First-principles data

SrZn2O3 [Cmc21]; DFT (r2SCAN); minimal coincident interface area (MCIA) with GaN(0001) at 2% tolerance: 219 Å²; strain ε at the optimal simple lattice match with GaN(0001): 5.2 %